Formula; Space group; Functional; Conventional cell volume (12 atoms) [Å³]
InNiY; C2/m; r²SCAN; 248.5